Simulation summary

formula; space group; theory; result
TlY(C₂O₄)₂·4H₂O; I4₁/a; r2SCAN+rVV10; net magnetic moment per formula unit 0.00 μB
Li₂Pt; P6/mmm; r2SCAN; total magnetic moment 0.00 μB/formula unit